{"formula": "triclinic nickel(II) metavanadate (11-1) surface", "case": "top layer 3 O, then Ni", "xc": "r2SCAN+U", "E_CBM − ESS (lowest unoccupied surface state) [eV]": 0.24, "isotropic part of the surface stress tensor (positive for tension) [N/m]": 0.8}
{"formula": "C12H8FeN10 (100) surface", "sg": "C2/m", "case": "top layer H, then H, C, C, CH, N and C", "xc": "r2SCAN+rVV10", "E_CBM − ESS (lowest unoccupied surface state) [eV]": 0.10, "isotropic part of the surface stress tensor (positive for tension) [N/m]": 0.0}
{"formula": "AgAl3As2Te2", "sg": "P-4m2", "case": "(114) surface, ending in AlAsTe over AgAl", "xc": "r2SCAN+rVV10", "E_CBM − ESS (lowest unoccupied surface state) [eV]": 0.32, "isotropic part of the surface stress tensor (positive for tension) [N/m]": 0.7}